First-principles data

Calculations on BaScTe3 (C2/m) with r2SCAN+rVV10 yield an electron mass (at 4° from c) of 0.25 m_e, an electron mass (along b) of 4.1 m_e and an electron mass (at 4° from the normal to the bc plane) of 6.4 m_e.

Calculations on Cs2SnP2 (Ibam) with r2SCAN+rVV10 yield an electron mass (along c) of 0.47 m_e, an electron mass (along b) of 2.3 m_e and an electron mass (along a) of 3.0 m_e.

Calculations on Ni3Mn2Nb(PO4)6 (P1) with r2SCAN+U yield an electron mass (at 7° from c) of 1.6 m_e, an electron mass (at 12° from a) of 2.5 m_e and an electron mass (at 14° from the normal to the ac plane) of 4.5 m_e.

Calculations on ScHfV2O6 (P1) with r2SCAN+U yield an electron mass (at 12° from c) of 44 m_e.